Calculated properties

formula  symmetry  system  functional  result  lab value
Sr2Pd2Ag  C2/c  -  r²SCAN  ε2^inter(3 eV) 7.7; ε2^inter(5 eV) 4.1  -
Mo0.762W0.238S2  P6_3/mmc  randomly substituted solid solution  r2SCAN+rVV10  average W–S bond length 2.40 Å; average Mo–S bond length 2.40 Å  -
In2SiTe  I-42d  -  r2SCAN+rVV10  hull distance 81 meV/atom; cohesive energy Ec 3.29 eV per atom; density 5.08 g/cc; SOC-corrected formation energy -0.137 eV per atom  -
Sr3NiZn2Sb4  P2_1/m  no spin  r²SCAN  density 5.71 g/cc; cohesive energy Ec 3.07 eV per atom; N(EF) 0.277 per eV per atom  -
KTlAs2  Pm  -  HSE  computed E_gap 0.00 eV  -
bismuth trisulfide (Bi2S3)  R-3m  -  r²SCAN  formation enthalpy 0.30 eV per atom  Bi2S3 (orthorhombic, Pnma): formation enthalpy -143.1 kJ/mol (298 K)
Ti2Ta2C3  C2/m  -  r²SCAN  DOS(EF) 0.29 per eV per atom  -
Co3Zn  P-6m2  -  HSE  formation enthalpy -0.06 eV per atom  -
RuAl15Bi8As8  C2  -  HSE  computed E_gap 0.43 eV  -
KCr(C2O4)2·2H2O  C2/m  -  r2SCAN+U  net spin moment 0.15 μ_B/atom  -
Ag2InAlSe4  I-4  N on Se's site  r2SCAN+rVV10 with HSE06 band edges  no. of unpaired e⁻ (charge 0) 1; no. of unpaired e⁻ (charge -1) 0.00  -
Pd2RhTe6  C2/m  -  r2SCAN+rVV10  worst-axis resistivity scaling figure of merit ρ0 × λ 31.7 ×10⁻¹⁶ Ω m²  -